DFT results

We ran r2SCAN+U on CaBiFe2O6 (R3, #146) and found that its V/N is 12 Å³ per atom.
When Mn2RhIn (F-43m, #216) (using the Mn2CoIn cell parameters) is calculated with PET-OMat-S (machine-learned potential) (remark: without LO-TO splitting), the highest optical phonon frequency at Γ is 241 cm^-1.
When InAl4As4Sb (I-4m2, #119) (ε_biax = +2.4% in the (001) plane, all other strains zero) is calculated with GFN1-xTB (tight binding), the total energy per atom referenced to zero strain is 11.17 meV atom⁻¹ and the average in-plane stress (tensile positive) is 3.027 GPa.
When Sc2RhPt5 (Pbam, #55) is calculated with DFT (r2SCAN), the Fermi-level density of states is 0.82 per eV per atom.
When CoReO4 (Cmmm) is calculated with r2SCAN+U, the distance to the convex hull is 34 meV atom⁻¹, the crystallographic density D_x is 7.93 g/cc and the formation enthalpy with spin-orbit coupling is -1.628 eV/atom.
When La2GeO4(CO3) (P-1, #2) is calculated with DFT (r2SCAN), the band center of the strongest IR absorption is 1406 cm^-1, the intensity of the strongest infrared line is 1821 km/mol, the sum of IR intensities is 9362 km/mol and the highest polar LO phonon frequency is 1518 cm^-1.
When Li4WO5 (P-1, #2) is calculated with DFT (r2SCAN), the ΔE(VB1–VB2) is 0.03 eV.
We ran DFT (PBEsol) on Hf5W4 (P-3m1) and found that its V/N is 18 Å³ per atom.
When wadeite-type Rb2HfSi3O9 is calculated with r2SCAN+SOC, the spin splitting ΔE_VB is 0.00 meV, the valence-band spin-splitting strength α_v is 0.00 eV Å, the spin-orbit-induced spin splitting in the conduction band is 0.00 meV and the spin-splitting parameter α of the conduction band is 0.00 eV Å.
When Ta3Sb2 (R-3m, #166) is calculated with DFT (PBEsol), the lowest optical-branch frequency at the BZ center (negative for an imaginary mode) is 46.85 cm^-1.
We ran DFT (r2SCAN) on K5Eu2Si4O13F (P21/m) and found that its net magnetization is 0.37 T.
When BaNi4As3 (P4/mmm, #123) is calculated with DFT (r2SCAN), the resistivity–mean free path product along the worst axis is 74.4 ×10⁻¹⁶ Ω m².
When hexagonal ZnSe is calculated with hybrid DFT (HSE06), the calculated E_gap is 2.5 eV. Measurements on it find a band gap of 2.8 eV (wurtzite, 300 K, direct).
We ran r2SCAN with HSE06's shift on melt-quenched amorphous Ta0.68Hf0.32O2.34 (remark: a learned potential made the glass) and found that its calculated Tauc optical gap is 4.78 eV and its index of refraction at 633 nm is 2.050.
We ran r2SCAN+rVV10 with HSE06 band edges on a vacant S site in LaSbS2Br2 (P2_1/c, #14) (4e position (0.16, 0.07, 0.81), grown under conditions most conducive to this defect) (remark: further charges may be stable) and found that its midgap formation energy is 1.40 eV.
When InGe3O6H3 (R3m, #160) is calculated with DFT (r2SCAN), the formation energy from the elements is -1.1 eV/atom.
We ran hybrid DFT (HSE06) on the Bi2TiO5(310) surface (Cmc2_1, #36) (outermost layer O, subsurface O, from the bulk band edges) and found that its surface electron affinity is 3.8 eV.
When melt-quenched amorphous In6Se18Te76 is calculated with r2SCAN with HSE06's shift (remark: a learned potential made the glass), the index of refraction at 1550 nm is 4.735.
When SrRhZnGa (R3m, #160) is calculated with DFT (r2SCAN), the Fermi-level density of states is 0.45 per eV per atom.
When cubic V3Si (ε_[111] = +1.6%, uniaxial) is calculated with rev-vdW-DF2 (remark: without LO-TO splitting), the highest optical phonon frequency at Γ is 354 cm^-1.
When SrCaNiZn (R3m, #160) is calculated with hybrid DFT (HSE06), the DOS within ~0.2 eV of E_F is 0.512 states/eV per atom.
We ran AM05 on the Ga3Al2PSb4(11-20) surface (R3m, #160) (film 4.2 angstroms in thickness) and found that its calculated lowest direct bandgap is 1.567 eV.
We ran hybrid DFT (HSE06) on a substitutional S impurity at the O site in epsilon-MoO3 (atomic position 2e: 0.6, 0.25, 0.18) and found that its zero-phonon line for electron capture in charge state +4 is 1.95 eV, its d_FC (electron capture, initial charge state +4) is 0.25 eV, its average vibrational quantum for electron capture by a centre of charge +4 is 68 meV, its lower limit on the Huang–Rhys factor for electron capture by a center of charge +4 is 3.7, its classical energy barrier to non-radiative electron capture by the defect in charge state +4 is 2.89 eV and its emission maximum assuming radiative electron capture by a center of charge +4 is 1.70 eV.
We ran DFT (r2SCAN) on orthorhombic-I HfO2 and found that its mean linear thermal expansion coefficient at 300 K within the full quasi-harmonic approximation (r2SCAN) is 5.9 ppm/°C and its percentage of the positive CTE contribution offset by negative-Grüneisen modes at 300 K (r2SCAN) is 0.00 %. When HfO2 (phase not stated) is measured, the linear thermal expansion coefficient is 6.45 10⁻⁶/K (293 to 1973 K).